Q: What does r2SCAN+rVV10 give for Ba2KNaS3 [R3m]?
A: The volume is 31.0 Å³ per atom.